First-principles data

r2SCAN+rVV10 gives PbSbS₂Cl [P2₁/m, no. 11] a calculated monolayer bandgap E_g of 1.61 eV, a calculated smallest direct gap of the isolated layer of 1.66 eV and a calculated monolayer bandgap with SOC of 1.51 eV.